Within r2SCAN meta-GGA, amorphous Sn52Zn28Al20 oxide (remark: a learned potential made the glass) is found to have a static relative permittivity of 12.810. amorphous Ti0.4Ta0.35Y0.25O2.05 was studied in r2SCAN meta-GGA (remark: a learned potential made the glass), where its static relative permittivity equals 21.779.